Q: What does LDA+U give for hexagonal FeAlRh2O6 [P-6m2, no. 187]?
A: The twist of the spin spiral, by the generalised Bloch theorem is 770 ° per nm.